Simulation summary

[r2SCAN] Sr2Ca6Pd (space group Fm-3m, No. 225): energy above the hull (EAH) = 15 meV atom⁻¹, E_coh = 2.42 eV atom⁻¹, total DOS at the Fermi energy = 0.57 per eV per atom, band-structure Sommerfeld coefficient γ_band = 12.06 mJ/(mol K²), mass per unit volume = 2.30 g/cm3
[r2SCAN] Ba3SrIn (space group Pmma, No. 51): energy above the hull (EAH) = 31 meV atom⁻¹, E_coh = 2.32 eV atom⁻¹, total DOS at the Fermi energy = 0.59 per eV per atom, band-structure Sommerfeld coefficient γ_band = 6.95 mJ/(mol K²), mass per unit volume = 3.83 g/cm3
[r2SCAN] Pd4Cu5Sb (space group P-1, No. 2): energy above the hull (EAH) = 44 meV atom⁻¹, E_coh = 4.02 eV atom⁻¹, total DOS at the Fermi energy = 0.28 per eV per atom, band-structure Sommerfeld coefficient γ_band = 6.7 mJ/(mol K²), mass per unit volume = 10.37 g/cm3, formation energy E_f calculated with spin–orbit coupling (SOC) = -0.171 eV atom⁻¹
[r2SCAN] NiPt2Au (space group R-3m, No. 166): energy above the hull (EAH) = 27 meV atom⁻¹, E_coh = 4.93 eV atom⁻¹, total DOS at the Fermi energy = 0.53 per eV per atom, band-structure Sommerfeld coefficient γ_band = 5.00 mJ/(mol K²), mass per unit volume = 17.89 g/cm3, formation energy E_f calculated with spin–orbit coupling (SOC) = -0.056 eV atom⁻¹
[r2SCAN] SrCa2Mg9 (space group R-3m, No. 166): energy above the hull (EAH) = 8 meV atom⁻¹, E_coh = 1.87 eV atom⁻¹, total DOS at the Fermi energy = 0.61 per eV per atom, band-structure Sommerfeld coefficient γ_band = 17.4 mJ/(mol K²), mass per unit volume = 1.91 g/cm3
[r2SCAN] Ba3Mg4Sn4 (space group Immm, No. 71): energy above the hull (EAH) = 24 meV atom⁻¹, E_coh = 2.98 eV atom⁻¹, total DOS at the Fermi energy = 0.11 per eV per atom, band-structure Sommerfeld coefficient γ_band = 2.9 mJ/(mol K²), mass per unit volume = 4.83 g/cm3, formation energy E_f calculated with spin–orbit coupling (SOC) = -0.622 eV atom⁻¹
[r2SCAN] Zr2AgGa2 (space group C2/m, No. 12): energy above the hull (EAH) = 96 meV atom⁻¹, E_coh = 4.47 eV atom⁻¹, total DOS at the Fermi energy = 0.42 per eV per atom, band-structure Sommerfeld coefficient γ_band = 5.00 mJ/(mol K²), mass per unit volume = 7.61 g/cm3
[r2SCAN] Zr2Ti3Rh (space group R-3m, No. 166): energy above the hull (EAH) = 0.0 meV atom⁻¹, E_coh = 5.51 eV atom⁻¹, total DOS at the Fermi energy = 1.13 per eV per atom, band-structure Sommerfeld coefficient γ_band = 16.02 mJ/(mol K²), mass per unit volume = 6.48 g/cm3
[r2SCAN] Y3Pt8Ag (space group R3m): energy above the hull (EAH) = 2 meV atom⁻¹, E_coh = 6.06 eV atom⁻¹, total DOS at the Fermi energy = 0.53 per eV per atom, band-structure Sommerfeld coefficient γ_band = 14.9 mJ/(mol K²), mass per unit volume = 14.65 g/cm3, formation energy E_f calculated with spin–orbit coupling (SOC) = -0.989 eV atom⁻¹
[r2SCAN] V10Ge6B (space group P-31m, No. 162): energy above the hull (EAH) = 0.0 meV atom⁻¹, E_coh = 4.96 eV atom⁻¹, total DOS at the Fermi energy = 0.63 per eV per atom, band-structure Sommerfeld coefficient γ_band = 25.2 mJ/(mol K²), mass per unit volume = 7.09 g/cm3
[r2SCAN] Ca2Ru5Ga9 (space group I4/mmm, No. 139): energy above the hull (EAH) = 0.0 meV atom⁻¹, E_coh = 4.30 eV atom⁻¹, total DOS at the Fermi energy = 0.25 per eV per atom, band-structure Sommerfeld coefficient γ_band = 9.6 mJ/(mol K²), mass per unit volume = 7.99 g/cm3
[r2SCAN+rVV10] ordered Sn3AsTe0.5S1.5 (space group C2/m, No. 12): energy above the hull (EAH) = 89 meV atom⁻¹, E_coh = 3.47 eV atom⁻¹, total DOS at the Fermi energy = 0.37 per eV per atom, band-structure Sommerfeld coefficient γ_band = 5.22 mJ/(mol K²), mass per unit volume = 5.98 g/cm3, formation energy E_f calculated with spin–orbit coupling (SOC) = -0.242 eV atom⁻¹
[r2SCAN] CaScMg2Au4 (space group R-3m, No. 166): energy above the hull (EAH) = 27 meV atom⁻¹, E_coh = 3.63 eV atom⁻¹, total DOS at the Fermi energy = 0.51 per eV per atom, band-structure Sommerfeld coefficient γ_band = 9.68 mJ/(mol K²), mass per unit volume = 9.78 g/cm3, formation energy E_f calculated with spin–orbit coupling (SOC) = -0.748 eV atom⁻¹
[r2SCAN] Hf3NbAl2 (space group P-3m1, No. 164): energy above the hull (EAH) = 31 meV atom⁻¹, E_coh = 5.78 eV atom⁻¹, total DOS at the Fermi energy = 0.82 per eV per atom, band-structure Sommerfeld coefficient γ_band = 11.58 mJ/(mol K²), mass per unit volume = 9.91 g/cm3, formation energy E_f calculated with spin–orbit coupling (SOC) = -0.329 eV atom⁻¹
[r2SCAN] Zr6AgAu (space group I4/mmm, No. 139): energy above the hull (EAH) = 34 meV atom⁻¹, E_coh = 5.24 eV atom⁻¹, total DOS at the Fermi energy = 0.64 per eV per atom, band-structure Sommerfeld coefficient γ_band = 12.08 mJ/(mol K²), mass per unit volume = 8.20 g/cm3, formation energy E_f calculated with spin–orbit coupling (SOC) = -0.200 eV atom⁻¹
[r2SCAN+rVV10] Zr2NbTe6 (space group C2/m): energy above the hull (EAH) = 48 meV atom⁻¹, E_coh = 4.59 eV atom⁻¹, total DOS at the Fermi energy = 0.38 per eV per atom, band-structure Sommerfeld coefficient γ_band = 8.10 mJ/(mol K²), mass per unit volume = 6.33 g/cm3, formation energy E_f calculated with spin–orbit coupling (SOC) = -0.836 eV atom⁻¹